Simulation summary

| formula | space group | case | functional | HSE06-BTE ratio of four-phonon to total scattering for heat-conducting modes at T = 300 K [%] | mean free path above which phonons carry half of the heat at 300 K (Boltzmann transport, HSE06) [nm] |
|---|---|---|---|---|---|
| Bi2Ta3Nb3S12 | P-62m, No. 189 | temperature: 300 | DFT-HSE06 | 6.3 | 42.7 |